Q: What does DFT-r2SCAN give for SnZr7 in P-6m2?
A: The cell volume is 183.4 Å³, the number of atoms in the cell is 8 and the volume per atom is 22.92 Å³.

Task: estimate the DFT-PBEsol result for ZnAg2GeTe4 in I-42m.
Answer: cell volume (16 atoms) 475.6 Å³

Task: estimate the DFT-r2SCAN result for CuSrLi3N2 in Imma.
Answer: cell volume (Z = 4) 383.9 Å³

Task: estimate the r²SCAN+rVV10 result for Si4B2O11 in C2/m.
Answer: cell volume (68 atoms) 1291 Å³

Q: What does DFT-r2SCAN give for Tc4WTaZr4C5 in P4mm?
A: The cell volume (15 atoms) is 200.4 Å³ and the volume per atom is 13.36 Å³.

Q: What does DFT-r2SCAN give for Y7Ni2Zn in P4/mbm?
A: The cell volume (20 atoms) is 513.4 Å³ and the volume per atom is 25.67 Å³.

Task: estimate the DFT-r2SCAN result for Mg4CaBaAs4 in Cmmm.
Answer: cell volume 491.8 Å³, number of formula units Z 2 and volume per atom 24.59 Å³

Q: What does rSCAN give for fcc Ir in Fm-3m?
A: The cell volume is 56.78 Å³, the number of atoms in the cell is 4 and the volume per atom is 14.20 Å³.

Q: What does rSCAN give for Ga2AlAs3 in I-4m2?
A: The cell volume (12 atoms) is 274.9 Å³ and the volume per atom is 22.91 Å³.

Q: What does DFT-HSE06 give for CoFeSi2 in P4/mmm?
A: The cell volume (4 atoms) is 41.02 Å³.

Task: estimate the PBE+D3 result for rock-salt TiC in Fm-3m.
Answer: cell volume (Z = 4) 79.04 Å³

Q: What does DFT-PBEsol give for Ir3Zn4 in R-3m?
A: The cell volume (hexagonal axes, Z = 3) is 307.2 Å³.

Q: What does DFT-r2SCAN give for Ga5Co2La in P4/mmm?
A: The cell volume (16 atoms) is 275.2 Å³.

Q: What does DFT-r2SCAN give for CuPdRhTi in F-43m?
A: The cell volume (16 atoms) is 220.8 Å³ and the volume per atom is 13.80 Å³.

Q: What does PET-MAD-S 1.6 (machine-learned potential) give for In2AlGaSe4 in C2?
A: The cell volume is 450.7 Å³ and the number of atoms in the cell is 16.

Task: estimate the HSE06+D3 result for NH4GaH3Br in P63mc.
Answer: cell volume 276.0 Å³ and number of atoms in the cell 20